## LiAlC in R3̄m, No. 166
DFT (r2SCAN) results
net magnetic moment: 0.00 μB/formula unit

## Ba₂Ca₂TiRuO₈ in Amm2, No. 38
DFT-PBE results
remark: another spin order may be lower
magnetic moment: 2.00 μB/formula unit

## Ba6Bi3O in Cmc21
r2SCAN+rVV10 results
total spin moment: 0.83 μB per formula unit

## Co₃Ni₃GeSi₅ in Pmm2, No. 25
DFT (LDA) results
remark: another spin order may be lower
total spin moment: 0.93 μB/formula unit

## β-PbF₂
r2SCAN+rVV10 results
magnetic moment: 0.00 μB per formula unit

## NiPt₂Se₄ in Fd3̄m, No. 227
DFT (r2SCAN) results
magnetic moment per formula unit: 0.00 μB

## PrTeCl in P4/nmm, No. 129
hybrid DFT (HSE06) results
remark: other calculations of this phase find no net moment
total spin moment: 2.00 μB per formula unit

## VCl₃ in R3̄, No. 148
r2SCAN+D3 results
remark: in its own antiferromagnetic order
total spin moment: 0.00 μB/formula unit

## RbAg₃O₂ in Cccm, No. 66
DFT (r2SCAN) results
net magnetic moment: 0.00 μB per formula unit

## CrTi₃O₈ in Cmmm, No. 65
DFT (r2SCAN) results
remark: the magnetic order is undecided
magnetic moment: 0.00 μB/formula unit

## Sc₃Ir₂Si₃ in Cmcm, No. 63
DFT (r2SCAN) results
magnetic moment: 0.00 μB/formula unit

## Ge₂As₂Te₅ in Cm, No. 8
r2SCAN+rVV10 results
net moment: 0.00 μB/formula unit

## Mn₇Co in Im3̄m, No. 229
DFT (r2SCAN) results
magnetic moment per formula unit: 5.70 μB

## VAl₂Fe in Fmmm, No. 69
DFT-PBEsol results
remark: another spin order may be lower
net magnetic moment: 3.28 μB per formula unit

## CaCoMnGe₂ in I4̄m2, No. 119
PBEsol+SOC results
net magnetic moment: 2.32 μB per formula unit

## NdCF in C2/m, No. 12
rev-vdW-DF2 results
remark: 4f moments left out
magnetic moment: 0.00 μB/formula unit